We ran r²SCAN on the manganese cobalt boride MnCo2B3 [Pnma] and found that its conventional cell volume (24 atoms) is 189.6 Å³.

When AgIrSbO6 [P-31c] is calculated with r²SCAN, the unit cell volume is 228.1 Å³ and the number of formula units Z is 2.

We ran r²SCAN+rVV10 on the lithium lutetium fluoride Li3LuF6 [P312] and found that its cell volume V is 105.3 Å³ and its number of atoms in the cell is 10.

When the zirconium palladium nitride Zr2PdN [R-3m] is calculated with LDA, the unit cell volume (hexagonal axes, 12 atoms) is 180.7 Å³ and the volume per atom is 15.06 Å³.

When the Zr-Ti-Cu-Cd compound ZrTi2CuCd2 [I4/mmm] is calculated with GGA-PBEsol, the unit-cell volume (24 atoms) is 419.3 Å³.

We ran MACE-MPA-0 (machine-learned potential) on the barium lead zirconium oxide Ba2PbZrO6 [P4/mmm] and found that its unit cell volume is 159.3 Å³ and its number of formula units Z is 1.

When TiMoS4 [P-6m2] is calculated with LDA, the cell volume (Z = 1) is 102.9 Å³ and the volume per atom is 17.15 Å³.

We ran r²SCAN+rVV10 on the cesium thallium actinium bromide Cs2TlAcBr6 [P21/c] and found that its unit cell volume is 841.8 Å³, its number of atoms in the cell is 20 and its volume per atom is 42.09 Å³.